r²SCAN predicts that Hf2NiGe2PS (P4/nmm, tetragonal) has a total spin moment of 0.00 μB per formula unit.

HISS gives SrCo2O3 (Cmmm, orthorhombic) (remark: another spin order may be lower) a total magnetic moment per formula unit of 2.00 μB.

r²SCAN gives CoZn4O5 (P3m1, trigonal) (remark: other calculations of this phase find no net moment) a total magnetic moment per formula unit of 3.02 μB.

r²SCAN predicts that ScPtBi (F-43m) has a magnetic moment of 0.00 μB/formula unit.

r²SCAN gives Ti2Co2Au2Al (I4/mmm) a magnetic moment of 0.00 μB/formula unit.

GGA-PBEsol predicts that Mn3Co6Al2Sb (P-3m1, trigonal) (remark: another spin order may be lower) has a magnetic moment of 14.01 μB/formula unit.

r2SCAN+rVV10 gives Ba7SrTi8O24 (I4mm) a magnetic moment of 0.00 μB per formula unit.

r²SCAN gives ScFeAl (Amm2, orthorhombic) a total magnetic moment of 1.70 μB per formula unit.

rev-vdW-DF2 predicts that hexagonal Ge2Sb2Te5 has a net magnetic moment of 0.00 μB per formula unit.

HSE12s predicts that Mn3Ga (P63/mmc, hexagonal) (remark: not the ground state; doubtful: the cells may be in different spin or electronic states, so their differences needn't come from the stated change) has a total spin moment per formula unit of 11.10 μB.

r²SCAN predicts that TlV8Se14S2 (Pmm2, orthorhombic) has a magnetic moment of 0.00 μB/formula unit.

r²SCAN gives Be6ZnC2N2 (R-3m) a total spin moment of 0.00 μB/formula unit.